First-principles data

Within DFT (PBEsol), FePtCu (Imm2, orthorhombic) (spins parallel) is found to have a total magnetic moment per atom of 1.07 μ_B/atom.
Within r2SCAN meta-GGA, CePt2 (Fd-3m, cubic) is found to have a wavelength of the dip in reflectivity of 520 nm and a minimum reflectance of the dip of 53 %.
Within r2SCAN + SOC, CB electrons in ZrSnO4 (I4_1/a, tetragonal) is found to have a maximum PF/τ at room temperature with a Seebeck coefficient of at least 100 μV/K in magnitude of 2.9 ×10¹⁰ W/(m K² s) and a maximum PF/τ at 600 K with a Seebeck coefficient of at least 100 μV/K in magnitude of 7.9 ×10¹⁰ W/(m K² s).
Pt3Te2 (R-3m, rhombohedral) was studied in r2SCAN+D4, where its bulk elastic modulus equals 61 GPa.
La2Cu7Zn3 (P2/m, monoclinic) was studied in r2SCAN meta-GGA, where its ε_2 at 3 eV excluding the intraband (Drude) term equals 9.9 and its ε_2 at 5 eV excluding the intraband (Drude) term equals 7.8.
Si on Sc's site next to a vacancy of Sc in cubic Sc2O3 (Ia-3) was studied in r2SCAN meta-GGA (remark: the host may rearrange around Si_Sc–v_Sc(+1)), where its metastable donor level (+/0) above E_v equals 1.10 eV.
Within r2SCAN+D3(BJ), InBi3SSeTe4 (Cm) is found to have a conduction-band effective mass of 0.28 m_e.
Within r2SCAN meta-GGA, Sr5Ge2Te2 (Cmce, orthorhombic) is found to have a shear modulus of elasticity of 25 GPa and a Young modulus of 61 GPa.
Within r2SCAN meta-GGA, Rb3ReBr2F6 (C2/m, monoclinic) is found to have a DOS effective mass m_d* of the conduction band of 7.3 m_e, an effective density of states at the conduction band edge at room temperature of 4.9e+20 cm⁻³, an energy difference from the first conduction band to the next with the same spin of 3.77 eV, an energy of the opposite-spin conduction band minimum above the CBM of 0.83 eV, a valence band DOS mass of 14 m_e and a valence band effective density of states N_v at room temperature of 1.3e+21 cm⁻³.
Sr4CuAu3 (Pmm2, orthorhombic) was studied in r2SCAN meta-GGA, where its stiffness coefficient c44 equals 23.0 GPa, its stiffness coefficient c55 equals 19.7 GPa and its stiffness coefficient c66 equals 20.9 GPa.
Within r2SCAN meta-GGA, Ba8Cr3N8 (C2/m, monoclinic) is found to have a stiffness coefficient c11 of 73.9 GPa, a stiffness coefficient c12 of 38.0 GPa, a stiffness coefficient c13 of 21.4 GPa, a stiffness coefficient c22 of 101 GPa, a stiffness coefficient c23 of 39.2 GPa and a stiffness coefficient c33 of 77.6 GPa.
Within r2SCAN + SOC, VPt2Ag (P4/mmm, tetragonal) is found to have a magnetocrystalline anisotropy K of 1.55 MJ/m³ and a magnetic anisotropy energy (MAE) of 0.59 meV per magnetic atom.
Cd5TeSe4 (P3m1, trigonal) was studied in r2SCAN+rVV10, where its volume per atom equals 29.6 Å³ per atom.
Within r2SCAN meta-GGA, NaBi2OsO6 (R3, rhombohedral) is found to have a formation energy from the elements of -1.33 eV/atom.
CsSnSe3 (P-1, triclinic) (at 300 K) was studied in r2SCAN+rVV10, where its κ_lat (a axis) equals 1.1 W/(m·K), its b-axis lattice thermal conductivity equals 0.44 W/(m·K) and its κ_lat (c axis) equals 0.73 W/(m·K).
Within r2SCAN meta-GGA, V8GaC4 (C2/m, monoclinic) is found to have a V 3d electron count per atom (filled states) of 3.9, a centroid of the occupied V 3d PDOS (E_F = 0) of -2.41 eV, a Ga 4s electron count per atom (filled states) of 1.2, a centroid of the occupied Ga 4s PDOS (E_F = 0) of -6.93 eV, a Ga 4p electron count per atom (filled states) of 2.6 and a centroid of the occupied Ga 4p PDOS (E_F = 0) of -2.92 eV.
alpha-tetraselenium tetranitride(010) was studied in r2SCAN+rVV10, where its surface energy per unit area equals 0.21 J/m2.
Sc3Zr2N4 (R-3m, rhombohedral) was studied in r2SCAN meta-GGA, where its ρλ along the worst axis equals 76.6 ×10⁻¹⁶ Ω m².
Within r2SCAN meta-GGA, Mg3AgZn (Pmmn) is found to have a N(E_F) of 0.33 per eV per atom.
ScZrRuPt (F-43m, cubic) was studied in DFT (PBEsol) (remark: without LO-TO splitting), where its highest-frequency Γ mode without LO–TO splitting equals 247 1/cm.
Within r2SCAN meta-GGA, a v_Cd^0 center (site 2 of 4) in Cd2ZnSSe2 (P3m1, trigonal) (36-atom cell, from the pure elements) is found to have a formation energy E_f of 4.36 eV.
Within r2SCAN+SOC, PbSi4C (Imm2) (-2.4% uniaxial strain along [010]) is found to have a volume per atom of 19.0 Å³ per atom.
The (310) surface of Mg4ZnSe5 (Cmc21) was studied in r2SCAN meta-GGA, where its surface energy per unit area equals 0.48 J/m2.
HfZrPd2 (Pmc2_1, orthorhombic) was studied in r2SCAN meta-GGA, where its L* equals 77, its CIE 1976 a* coordinate equals 0.00, its CIELAB b* (+ yellow, − blue) equals 8 and its chroma C* equals 8.